## alpha-anhydrous beryllium sulfate, under biaxial strain of -2.4% in the (001) plane
PBEsol results
S-wave velocity of the polycrystalline material: 3.706 km/s
Θ_D (elastic): 537.0 K